Calculated properties

Calculations on calcite-type VBO3 (start: r²SCAN) with spin-polarised G₀W₀@r2SCAN (with r2SCAN+U's spin-orbit coupling added) yield a CBM spin splitting (G0W0+SOC, r²SCAN starting point) of 1.32 eV and a position of the lowest empty d state relative to the CBM from r²SCAN-based G₀W₀ with spin-orbit coupling of 0.00 eV.